| Compound | System | Theory | Remark | Result |
|---|---|---|---|---|
| lithiowodginite (LiO8Ta3) | Ce_Li defect | r2SCAN with HSE06 band edges | further charges may be stable | number of unpaired electrons per defect of charge +3 0.00; number of unpaired electrons per defect of charge +2 1; number of unpaired electrons per defect of charge +1 2 |
| double perovskite Ca2MgO6W | W_Mg defect | r2SCAN with HSE06 band edges | - | number of unpaired electrons per defect of charge -2 0.00 |